orthorhombic MnB4 (space group Pnnm), (100) in-plane biaxial strain of +3%
functional: DFT (PBEsol)
density of states within about 0.2 eV of the Fermi level: 0.168 states/eV per atom
spin polarisation near the Fermi level: -23.12 %
largest spin moment on one atom: 0.608 μB
mean in-plane stress, positive in tension: 20.82 GPa

Zr2Nb2CN (space group P2/m), on the lattice of Zr2Mo2CN
functional: HSEsol
density of states within about 0.2 eV of the Fermi level: 0.317 states/eV per atom

trigonal Hg2ZnS3 (space group P-3m1)
functional: DFT-LDA
density of states within about 0.2 eV of the Fermi level: 0.384 states/eV per atom

tetragonal InZr2Ti (space group P4/mmm)
functional: OFR2
density of states within about 0.2 eV of the Fermi level: 0.952 states/eV per atom
mean Fermi velocity: 2.853 10⁵ m/s